Calculated properties

## Ti₅NbMn₄ (P4/mmm, no. 123)
DFT-r2SCAN results
average Bader volume per Ti atom: 10.7 Å³
average Bader volume per Nb atom: 21.9 Å³
average Bader volume per Mn atom: 17.2 Å³

## Y₆CuTe₂ (P6̄2m, no. 189)
r2SCAN+rVV10 results
magnetization: 0.042 T
DOS spin polarization at EF: 4 %

## Ba₃Ag₄Sn₄ (Immm, no. 71)
DFT-r2SCAN results
atomic volume: 30.1 Å³ per atom

## CsGaS2-mC16 (C2/c), electrons
HSE06 + SOC results
maximum S²σ/τ at 300 K: 20 ×10¹⁰ W/(m K² s)
maximum S²σ/τ at 600 K: 44 ×10¹⁰ W/(m K² s)
maximum S²σ/τ at 900 K: 61 ×10¹⁰ W/(m K² s)